Calculated properties

ScMg$_{6}$Ag (No. 187) by r²SCAN => formation energy per atom 0.00 eV per atom
Sc$_{2}$CF$_{2}$ (No. 164), v$_{C}$ defect, defect formation energy minimized over growth conditions by r2SCAN+rVV10 with HSE06 band edges (remark: further charges may be stable) => formation energy ΔE$_{f}$ with the Fermi level at the center of the bandgap -0.77 eV
Ba$_{3}$Sr$_{3}$Sb$_{2}$N$_{2}$ (No. 194), electrons by r2SCAN + SOC (remark: The undoped crystal's own electrons and holes change the coefficient by 10 μV/K or more up to 10¹⁸ per cm³ at 900 K, and the second set's often at heavier doping and lower temperature too. Those values hang on the gap, and on giving electrons and holes the same relaxation time. r2SCAN usually makes a gap too narrow. HSE06 gives these bands a gap of 1.25 eV) => maximum S²σ/τ at room temperature for abs(S) ≥ 100 μV/K 7.0 ×10¹⁰ W/(m K² s)
rutile RuO$_{2}$, absolute temperature 600 K by r²SCAN => frequency below which phonons contribute 50% of κ$_{L}$ 103 cm⁻¹, frequency below which phonons contribute 90% of κ$_{L}$ 254 cm⁻¹